DFT results

[DFT-r2SCAN] Lu4S3O4 (Amm2): unit-cell volume (22 atoms) = 349.5 Å³
[DFT-HSE06] Zr-Cd-Ga compound Zr4CdGa (I422): unit cell volume (12 atoms) = 257.4 Å³
[DFT-r2SCAN] PbCdSnSe3 (lead cadmium tin selenide) (P3m1): unit cell volume (6 atoms) = 159.2 Å³
[DFT-r2SCAN] Sr2GeO4 (Ama2): unit cell volume = 434.3 Å³, number of atoms in the cell = 28
[DFT-r2SCAN] CsRb2BiO4 (cesium rubidium bismuth oxide) (I-42m): unit cell volume = 397.7 Å³, number of atoms in the cell = 16
[DFT-r2SCAN] Ti-Cr-Zn compound Ti2CrZn (P4/mmm): volume of the unit cell (Z = 1) = 58.46 Å³, volume per atom = 14.62 Å³
[MACE-MPA-0 (machine-learned potential)] Ru-Co-Pd-Ni compound RuCo2PdNi4 (Pmmm): volume of the unit cell = 96.03 Å³, number of atoms in the cell = 8
[DFT-PBEsol] Cd2WMoN4 (cadmium tungsten molybdenum nitride) (P-6m2): conventional cell volume = 90.33 Å³, number of formula units Z = 1
[DFT-PBEsol] MnCr2CoB2 (manganese chromium cobalt boride) (Cm): unit cell volume (12 atoms) = 104.6 Å³
[DFT-PBEsol] VSiB (Cmcm): volume of the conventional unit cell (12 atoms) = 118.4 Å³
[DFT-PBEsol] V-Ir-Rh compound V2IrRh5 (I4/mmm): unit cell volume (16 atoms) = 212.9 Å³
[MS1] HfAs (hafnium arsenide) (P4/nmm): unit cell volume (4 atoms) = 76.88 Å³
[DFT-r2SCAN] Zr-Co-Ag compound Zr4CoAg (P4/mcc): volume of the conventional unit cell = 238.6 Å³, number of atoms in the cell = 12
[GFN1-xTB (tight binding)] InGa5N6 (indium gallium nitride) (P3m1): cell volume = 162.9 Å³, number of formula units Z = 1
[r2SCAN+rVV10] BiSc4Te3 (bismuth scandium telluride) (I4/mmm): unit-cell volume (16 atoms) = 408.8 Å³
[r2SCAN+rVV10] brannerite-type manganese metavanadate: unit cell volume = 196.1 Å³, number of formula units Z = 2
[PET-MAD-S 1.6 (machine-learned potential)] CdBe3S2Te2 (Pm): cell volume V (Z = 1) = 168.2 Å³
[DFT-PBEsol] Pt-Au compound Pt2Au (P-3m1): unit cell volume (3 atoms) = 46.90 Å³
[DFT-r2SCAN] K-Zn-Bi compound K4ZnBi2 (C2221): cell volume = 1149 Å³, number of atoms in the cell = 28
[DFT-r2SCAN] HAsO2 (Cmm2): unit cell volume (16 atoms) = 203.2 Å³
[HSE12] Cd2SrAs2 (cadmium strontium arsenide) (P-3m1): cell volume (5 atoms) = 129.3 Å³, volume per atom = 25.87 Å³
[DFT-PBEsol] La3Cu4Al3In (R3m): cell volume (hexagonal axes) = 676.6 Å³, number of formula units Z = 3, volume per atom = 20.50 Å³
[vdW-DF3-opt1] ScBiO4 (Cmmm): cell volume = 155.5 Å³, number of atoms in the cell = 12
[r2SCAN+SOC] Ag5In (R32): unit cell volume (hexagonal axes, 18 atoms) = 322.5 Å³